Computed values

A15 Nb3Ga [Pm-3n] by DFT-PBEsol -> density of states within about 0.2 eV of the Fermi level 1.494 states/eV per atom
hcp zinc metal by DFT-PBEsol -> density of states within about 0.2 eV of the Fermi level 0.180 states/eV per atom, mean Fermi velocity 14.65 10⁵ m/s, Drude plasma energy (mean over directions) 9.226 eV, Drude plasma energy (in the basal plane) 8.536 eV, Drude plasma energy (along c) 10.47 eV, resistivity times mean free path, ρλ (mean over directions) 9.194 10⁻¹⁶ Ω m²; vs measured: plasma energy 10 eV
TiWRhCu [P4mm] by DFT-PBE -> density of states within about 0.2 eV of the Fermi level 0.758 states/eV per atom, mean Fermi velocity 2.653 10⁵ m/s
Cu3 Sn1(0001) surface [P6_3/mmc], slab thickness = 6.4 Å by DFT-PBEsol -> density of states within about 0.2 eV of the Fermi level 0.388 states/eV per atom
Al1 N2 Nb1 [P3m1], using the WAlN2 cell parameters by DFT-PBEsol -> density of states within about 0.2 eV of the Fermi level 0.539 states/eV per atom, mean Fermi velocity 2.463 10⁵ m/s, Drude plasma energy (mean over directions) 3.129 eV, Drude plasma energy (in the basal plane) 3.160 eV, Drude plasma energy (along c) 3.067 eV, resistivity times mean free path, ρλ (mean over directions) 14.21 10⁻¹⁶ Ω m²
A15 Mo3Ir by DFT-PBEsol (remark: doubtful) -> density of states within about 0.2 eV of the Fermi level 1.093 states/eV per atom
B1 niobium(IV) carbide, at 2.5 GPa by DFT-PBE -> density of states within about 0.2 eV of the Fermi level 0.369 states/eV per atom, mean Fermi velocity 8.087 10⁵ m/s
SrSi2 (strontium disilicide) [I4_1/amd], using the LaSi2 cell parameters by DFT-PBE -> density of states within about 0.2 eV of the Fermi level 0.271 states/eV per atom